Calculated properties

| Formula | Symmetry | Method | Result |
|---|---|---|---|
| AlO(OH) | Pmn21 | PBE0 | unit cell volume 56.40 Å³; number of atoms in the cell 8; volume per atom 7.050 Å³ |
| PbBr₂ (plumbous bromide) | #164 | HSE06+D3 | cell volume V (Z = 1) 102.4 Å³; volume per atom 34.12 Å³ |
| LaCrO3 | Pnma | r2SCAN+U | volume of the conventional unit cell (20 atoms) 236.0 Å³; volume per atom 11.80 Å³ |
| Ba₂TiNbO₆ | #225 | MACE-MPA-0 (machine-learned potential) | unit cell volume (Z = 4) 551.8 Å³ |
| Au₂In₂SnSb | #115 | RPBE | unit-cell volume 162.0 Å³; number of atoms in the cell 6 |
| ZrCu₄Cd | #216 | HSE06 | volume of the unit cell 351.1 Å³; number of formula units Z 4 |
| NaLiAu₂Se₂ | #99 | PBEsol | cell volume V 118.2 Å³; number of formula units Z 1 |
| AgAuSn | #107 | HSE06 | conventional cell volume (6 atoms) 120.3 Å³ |
| Mg₂ZnCu₃ | #166 | SevenNet-0 (machine-learned potential) | volume of the unit cell (hexagonal axes) 266.0 Å³; number of formula units Z 3 |
| InNaO | #123 | PBE | volume of the conventional unit cell (3 atoms) 52.49 Å³ |
| AgSbTeO₂F₆ | #14 | r2SCAN | cell volume (Z = 4) 679.8 Å³ |
| CsHgScS3 | P21/m | r2SCAN+rVV10 | unit-cell volume 337.3 Å³; number of formula units Z 2 |
| Ag₂PbCdO₄ | #12 | r2SCAN | unit-cell volume (16 atoms) 254.1 Å³ |
| HfNb₂N₃ | #10 | PET-OMat-S (machine-learned potential) | cell volume V (Z = 2) 135.3 Å³ |
| Rb₃As₂Cl₉ | #62 | r2SCAN+rVV10 | conventional cell volume (Z = 4) 1536 Å³ |
| W | P63/mmc | PBEsol | volume of the conventional unit cell 32.12 Å³; number of atoms in the cell 2 |
| TaWMo₂ | #10 | optB86b-vdW | unit cell volume (Z = 1) 64.66 Å³ |
| KCuH3 | I4/mmm | HSEsol | unit cell volume (Z = 4) 240.5 Å³ |
| Rb₂AsSnH | #11 | PBEsol | conventional cell volume 308.4 Å³; number of formula units Z 2; volume per atom 30.84 Å³ |
| Lu₂O₂(O₂) | #12 | r2SCAN | volume of the unit cell (12 atoms) 145.2 Å³; volume per atom 12.10 Å³ |
| Ti₂MoGe₂Si₄ | #21 | PET-OMat-S (machine-learned potential) | conventional cell volume 261.8 Å³; number of atoms in the cell 18 |
| FeRhC | Pnma | PBE | volume of the unit cell (Z = 4) 121.3 Å³; volume per atom 10.11 Å³ |
| Mg₃Ca | #221 | rMS-RPBEl | unit cell volume 112.9 Å³; number of atoms in the cell 4 |
| RbVSbI₆ | #149 | r2SCAN+U+rVV10 | volume of the unit cell (9 atoms) 390.0 Å³ |
| Zn₃SSe₂ | #164 | PBEsol | unit cell volume (Z = 1) 105.0 Å³ |
| Cu2ZnO4 | I41/a | r2SCAN+U | unit cell volume 270.2 Å³; number of atoms in the cell 28; volume per atom 9.650 Å³ |
| NaGaUO₅ | #15 | r2SCAN | conventional cell volume (Z = 4) 466.2 Å³; volume per atom 14.57 Å³ |
| SbAsNb₂O₈ | #1 | r2SCAN | cell volume V 161.7 Å³; number of formula units Z 1 |
| V4Ni3 | P6/mmm | LDA | cell volume 80.12 Å³; number of formula units Z 1 |
| Y3Ni2Cu9 | Immm | r2SCAN | unit cell volume 424.5 Å³; number of atoms in the cell 28 |
| anti-ThCr2Si2-type Gd₂BiO₂ | - | PBEsol | cell volume V (10 atoms) 202.1 Å³ |
| Zr₂NiGa₃ | #8 | r2SCAN | unit cell volume (12 atoms) 198.8 Å³; volume per atom 16.57 Å³ |